Calculated properties

Q: What does r2SCAN+rVV10 give for C8H12FeK2N12 [#148]?
A: The volume per atom is 12 Å3/atom.

Q: What does r2SCAN+rVV10 give for AcGaN [P4/nmm]?
A: The volume per atom is 20 Å3/atom.

Q: What does r2SCAN give for SrCaAuSb [#216]?
A: The volume per atom is 28 Å3/atom.

Q: What does r2SCAN+rVV10 give for Mn3FeCo4 [#123]?
A: The volume per atom is 11 Å3/atom.